Calculated properties

HfTaFeCo [F-43m] by r2SCAN -> formation energy per atom -0.2 eV/atom
SrPuO4 [R-3m] by PBEsol -> formation energy per atom -2.9 eV/atom
BaSr3Sn4O12 [Pm] by r2SCAN -> formation energy per atom -2.5 eV/atom
SrPdTl [P-62m] by r2SCAN -> formation energy per atom -0.6 eV/atom
Mg3PdO2(BO3)2 [C2/m] by r2SCAN -> formation energy per atom -2.4 eV/atom
V3ZnC2 [P63/mmc] by r2SCAN -> formation energy per atom -0.5 eV/atom
Zr5CSb3 [P63/mcm] by r2SCAN -> formation energy per atom -0.9 eV/atom
Rb3RhO4 [I4/mmm] by PBEsol -> formation energy per atom -1.1 eV/atom
Ti2RuNi2Al5 [P4/mmm] by SOGGA (remark: doubtful: it includes the strain energy of another functional's geometry) -> formation energy per atom -0.6 eV/atom
GaAl4N2As3 [R3m] by PET-OMat-S (machine-learned potential) -> formation energy per atom -0.4 eV/atom
BaAl2ZrO6 [R32] by r2SCAN+rVV10 -> formation energy per atom -3.2 eV/atom
HfAuAl [P63/mmc] by SevenNet-l3i5 (machine-learned potential) -> formation energy per atom -0.6 eV/atom
Mn2PtAl [I-4m2] by r2SCAN -> formation energy per atom -0.6 eV/atom
Sc3ZrBi2 [P-4m2] by r2SCAN -> formation energy per atom -0.6 eV/atom
Ba7CuAl17Se32 [P1] by r2SCAN -> formation energy per atom -1.4 eV/atom
AuSnSe2 [R-3m] by r2SCAN+rVV10 -> formation energy per atom -0.1 eV/atom